Calculated properties

crystal; symmetry; theory; result
Ti3C; Cmcm; PET-OMat-S (machine-learned potential); "conventional cell volume 213.7 Å³; number of atoms in the cell 16"
rutile NbO2; -; DFT-PBE; "volume of the conventional unit cell (Z = 2) 72.52 Å³; volume per atom 12.09 Å³"